Measurements on unstrained LaTe (NaCl type, Fm-3m) find a resistivity of 50 μΩ cm. With PBEsol, we obtain for rock-salt lanthanum monotelluride (-1.5% equibiaxial strain in (111)) a frequency of the lowest Γ-point optical mode (negative values denote imaginary frequencies) of 156.6 1/cm, a basal-plane ρ_e-ph at 300 K of 22.21 μΩ-cm, a c-axis ρ_e-ph at 300 K of 21.63 μΩ-cm, an electron-phonon coupling strength λ of 0.367 and an electronic mean free path ℓ at 300 K of 6.555 nm.

Calculations on SrMg2Pd2 in I4/mmm with PBEsol yield a room-temperature resistivity of 6.3 μΩ-cm.

Calculations on GaP (gallium phosphide) (+1.5% equibiaxial strain in (001)) with GFN1-xTB (tight binding) yield a ΔE vs. the undeformed cell of 3.261 meV per atom and a mean in-plane stress (negative in compression) of 1.519 GPa.

With r²SCAN, we obtain for ScBeSi in P-62m a ρ of 3.08 g/cm³, a cohesive energy of 4.60 eV atom⁻¹ and a total DOS at the Fermi energy of 0.57 per eV per atom.

With r2SCAN+rVV10, we obtain for WF₃ (tungsten trifluoride) in #193 a largest atom-resolved magnetic moment of 1.22 Bohr magnetons, a μ_0M_s of 0.00 T and an energy advantage of parallel spin alignment over the best alternative arrangement of -132 meV per magnetic atom.

With r2SCAN linear response, we obtain for ordered Ba₀.₅Sr₀.₅Mn₂P₂ in #123 a paramagnetic Curie temperature θ_p from linear-response theory of -3233 K.

Calculations on a (0001) film of Rh3Si2 (about 10 Å thick, with Pt for the outermost Rh) with PBE yield a calculated bandgap of 0.00 eV.

With PBE, we obtain for CaY₃H₅ in #129 (spin-unpolarized) a formation energy per atom of -0.57 eV atom⁻¹.

Calculations on zinc metasilicate ilmenite with r²SCAN yield an optical permittivity ε_opt of 3.54, a frequency of the softest optical mode at the Brillouin-zone center of 147 1/cm and a highest Γ-point phonon frequency including LO–TO splitting of 918 1/cm.

Calculations on AlPS₄ (aluminum thiophosphate) in #112 with HSE06 yield a calculated bandgap of 3.73 eV.

Calculations on B2 NiZn with r²SCAN yield a ρ of 8.90 g/cm³, a formation energy with respect to competing phases of 11 meV per atom, a cohesive energy of 3.31 eV atom⁻¹ and a total DOS at the Fermi energy of 0.39 per eV per atom.

With r²SCAN, we obtain for Eu₂ScP₂Cl in #164 a ρ of 5.17 g/cm³, a formation energy with respect to competing phases of 38 meV per atom, a cohesive energy of 4.57 eV atom⁻¹ and a total DOS at the Fermi energy of 0.44 per eV per atom.

When SmFeO3 (Pnma) is measured, the density is 7.239 g/cm³ (single crystal, X-ray density, X-ray diffraction). Calculations on SmFeO3 in R3c with r²SCAN yield a ρ of 7.25 g/cm³ and a formation energy with respect to competing phases of 38 meV per atom.

Calculations on HfNbN₂ in #187 with r²SCAN yield a room-temperature resistivity of 34.8 μΩ-cm.

With optB88-vdW, we obtain for ordered Hf₀.₅Zr₀.₅N in #123 (with the lattice vectors of HfZrC₂) a DOS near E_F (about ±0.2 eV) of 0.348 states/eV per atom and a mean carrier speed at the Fermi energy of 9.282 10⁵ m/s.

Calculations on CsBi₂CuS₄ in #36 with PBE yield a calculated bandgap of 0.55 eV.